{"compound": "Al2Si4O10(O2)", "space_group": "P-1, #2", "method": "r2SCAN+rVV10", "mean on site force constant (Al) [N/m]": 381, "mean on site force constant (Si) [N/m]": 776, "mean on site force constant (O) [N/m]": 372}
{"compound": "Sr4Sb6O19", "space_group": "I23, #197", "method": "r2SCAN", "mean on site force constant (Sr) [N/m]": 93, "mean on site force constant (Sb) [N/m]": 608, "mean on site force constant (O) [N/m]": 232}
{"compound": "K2CdPb", "space_group": "Cmcm", "method": "r2SCAN", "mean on site force constant (K) [N/m]": 18, "mean on site force constant (Cd) [N/m]": 50, "mean on site force constant (Pb) [N/m]": 59}
{"compound": "MgAl2Te4", "space_group": "I-4, #82", "method": "r2SCAN+rVV10", "mean on site force constant (Mg) [N/m]": 79, "mean on site force constant (Al) [N/m]": 137, "mean on site force constant (Te) [N/m]": 107}
{"compound": "SrPdTeO6", "space_group": "P312", "method": "r2SCAN", "mean on site force constant (Sr) [N/m]": 99, "mean on site force constant (Pd) [N/m]": 630, "mean on site force constant (Te) [N/m]": 695, "mean on site force constant (O) [N/m]": 235}
{"compound": "Sr5P4", "space_group": "Cmce, #64", "method": "r2SCAN+rVV10", "mean on site force constant (Sr) [N/m]": 75, "mean on site force constant (P) [N/m]": 89}
{"compound": "Ba3Lu4O9", "space_group": "R32, #155", "method": "r2SCAN", "mean on site force constant (Ba) [N/m]": 92, "mean on site force constant (Lu) [N/m]": 276, "mean on site force constant (O) [N/m]": 144}
{"compound": "BaPd2As2", "space_group": "P4/mmm, #123", "method": "r2SCAN", "mean on site force constant (Ba) [N/m]": 54, "mean on site force constant (Pd) [N/m]": 85, "mean on site force constant (As) [N/m]": 107}
{"compound": "Ir5B4", "space_group": "P6_3/mmc, #194", "method": "r2SCAN", "mean on site force constant (Ir) [N/m]": 291, "mean on site force constant (B) [N/m]": 141}
{"compound": "DyNiP", "space_group": "P6_3/mmc, #194", "method": "r2SCAN", "mean on site force constant (Dy) [N/m]": 113, "mean on site force constant (Ni) [N/m]": 132, "mean on site force constant (P) [N/m]": 169}
{"compound": "YMgCrS4", "space_group": "Imma, #74", "method": "r2SCAN", "mean on site force constant (Y) [N/m]": 161, "mean on site force constant (Mg) [N/m]": 95, "mean on site force constant (Cr) [N/m]": 149, "mean on site force constant (S) [N/m]": 125}
{"compound": "double perovskite Cs2NaTbCl6", "method": "r2SCAN+rVV10", "mean on site force constant (Cs) [N/m]": 18, "mean on site force constant (Na) [N/m]": 47, "mean on site force constant (Tb) [N/m]": 183, "mean on site force constant (Cl) [N/m]": 56}
{"compound": "Ba2MnB6O12", "space_group": "R-3, #148", "method": "r2SCAN+U", "mean on site force constant (Ba) [N/m]": 95, "mean on site force constant (Mn) [N/m]": 127, "mean on site force constant (B) [N/m]": 652, "mean on site force constant (O) [N/m]": 391}
{"compound": "Ba4CeMn3O12", "space_group": "R-3m, #166", "method": "r2SCAN+U", "mean on site force constant (Ba) [N/m]": 83, "mean on site force constant (Ce) [N/m]": 340, "mean on site force constant (Mn) [N/m]": 454, "mean on site force constant (O) [N/m]": 170}
{"compound": "Y3Rh3Ga8", "space_group": "Immm, #71", "method": "r2SCAN", "mean on site force constant (Y) [N/m]": 96, "mean on site force constant (Rh) [N/m]": 145, "mean on site force constant (Ga) [N/m]": 114}
{"compound": "Cu2CdSiSe4", "space_group": "I-42m, #121", "method": "r2SCAN", "mean on site force constant (Cu) [N/m]": 60, "mean on site force constant (Cd) [N/m]": 82, "mean on site force constant (Si) [N/m]": 219, "mean on site force constant (Se) [N/m]": 143}